Computed values

Ga3Al in Imm2 / r2SCAN / distance to the convex hull: 144 meV/atom / cohesion energy: 2.88 eV/atom / Fermi-level density of states: 0.38 per eV per atom / unrenormalized Sommerfeld coefficient γ_0: 3.56 mJ/(mol K²) / density: 5.65 g/cm^3
monoclinic Ba2Rh2Zn3 in C2/m / r2SCAN / distance to the convex hull: 30 meV/atom / cohesion energy: 3.14 eV/atom / Fermi-level density of states: 0.51 per eV per atom / unrenormalized Sommerfeld coefficient γ_0: 8.33 mJ/(mol K²) / density: 7.08 g/cm^3
monoclinic YNiCoO4 in P21/m / PET-OMat, harmonic, on a structure that the potential relaxed and DFT didn't / upper edge divided by lower edge of the lowest-frequency gap in the phonon spectrum computed with a machine-learning force field (1 without a gap): 1 / zero-point energy from a machine-learned potential: 64.7 meV/atom / MLIP vibrational entropy S_vib at 298 K: 126.0 J/(mol K)
triclinic Lu4Zr3O12 in P-1 / r2SCAN, quasi-harmonic to first order, at constant pressure, with the electrons' part, if any / r2SCAN-calculated heat capacity Cp at 300 K: 376 J/(mol K)